Calculated properties

| Formula | Symmetry | Method | Remark | Formation energy [eV/atom] |
|---|---|---|---|---|
| tetragonal ordered NiRhAs0.5P0.5 | No. 99 | DFT (r2SCAN) | - | -0.56 |
| monoclinic Bi3Pd2Ca2 | No. 12 | r2SCAN+rVV10 | - | -0.59 |
| monoclinic C7H2NBr3 | No. 11 | r2SCAN+rVV10 | - | 0.18 |
| orthorhombic ordered Ga0.2Al0.8Sb0.2As0.8 | No. 44 | DFT (PBEsol) | - | -0.34 |
| tetragonal AlKTe2 | No. 122 | HSE06+D3 | - | -0.86 |
| orthorhombic BiCu6SbTe8 | No. 38 | DFT (PBEsol) | - | -0.03 |
| trigonal Ga2Ni2Si | No. 164 | SCAN+rVV10 | - | -0.45 |
| tetragonal Ga2InBSb4 | No. 115 | WC | doubtful: it includes the strain energy of another functional's geometry | 0.14 |